r²SCAN+U run on LiMoO2 (R-3m) finished: volume magnetization μ0M = 0.00 T, energy advantage of parallel spin alignment over the best alternative arrangement = -228 meV per magnetic atom
r²SCAN+U run on La3VO6 (Cmc21) finished: volume magnetization μ0M = 0.15 T
DFT-r2SCAN run on tetragonal V-Co-Ga compound V₃Co₄Ga (P4/mmm, no. 123) finished: volume magnetization μ0M = 0.74 T, Fermi-level spin polarization = 96 %
r²SCAN+U run on monoclinic Sr₂AmMoO₆ (strontium americium molybdenum oxide) (P2₁/c, no. 14) finished: volume magnetization μ0M = 0.57 T
r²SCAN+U run on tetragonal Sr₁₀FeRu₄O₂₀ (strontium iron ruthenium oxide) (I4/m, no. 87) finished: volume magnetization μ0M = 0.34 T, Fermi-level spin polarization = -100 %
DFT-r2SCAN run on Sc6Zn2CN (Fm-3m) finished: volume magnetization μ0M = 0.066 T, Fermi-level spin polarization = -78 %
DFT-r2SCAN run on orthorhombic V-Mn-Rh compound VMn₂Rh₃ (Pmmm, no. 47) finished: volume magnetization μ0M = 0.070 T, Fermi-level spin polarization = 8 %
r²SCAN+U run on trigonal TlPbUBr₆ (thallium lead uranium bromide) (P-31c, no. 163) finished: volume magnetization μ0M = 0.097 T